DFT results

| Crystal | Space group | Case | Method | Remark | Result |
|---|---|---|---|---|---|
| orthorhombic Ba₃HfF₁₀ | Cmcm | electron transport | r2SCAN + spin-orbit coupling | The electrons are so heavy that they may hop rather than move in bands, which the calculation assumes | 300 K Seebeck coefficient when doped to 1e+18 carriers per cubic centimeter -683 μV K⁻¹; 300 K Seebeck coefficient when doped to 1e+19 carriers per cubic centimeter -485 μV K⁻¹; 300 K Seebeck coefficient when doped to 1e+20 carriers per cubic centimeter -288 μV K⁻¹; 300 K Seebeck coefficient when doped to 1e+21 carriers per cubic centimeter -100 μV K⁻¹ |
| orthorhombic ErSCl | Pmmn | holes in the valence band | HSE | - | 300 K Seebeck coefficient when doped to 1e+18 carriers per cubic centimeter 564 μV K⁻¹; 300 K Seebeck coefficient when doped to 1e+19 carriers per cubic centimeter 368 μV K⁻¹; 300 K Seebeck coefficient when doped to 1e+20 carriers per cubic centimeter 183 μV K⁻¹; 300 K Seebeck coefficient when doped to 1e+21 carriers per cubic centimeter 47 μV K⁻¹ |
| Mg4B6O12S | I-43m | electrons | r2SCAN + spin-orbit coupling | - | 300 K Seebeck coefficient when doped to 1e+18 carriers per cubic centimeter -406 μV K⁻¹; 300 K Seebeck coefficient when doped to 1e+19 carriers per cubic centimeter -215 μV K⁻¹; 300 K Seebeck coefficient when doped to 1e+20 carriers per cubic centimeter -70 μV K⁻¹ |
| trigonal ZnSnTeO₆ | P321 | holes in the valence band | r2SCAN + spin-orbit coupling | The holes are so heavy that they may hop rather than move in bands, which the calculation assumes | 300 K Seebeck coefficient when doped to 1e+18 carriers per cubic centimeter 757 μV K⁻¹; 300 K Seebeck coefficient when doped to 1e+19 carriers per cubic centimeter 559 μV K⁻¹; 300 K Seebeck coefficient when doped to 1e+20 carriers per cubic centimeter 363 μV K⁻¹; 300 K Seebeck coefficient when doped to 1e+21 carriers per cubic centimeter 180 μV K⁻¹ |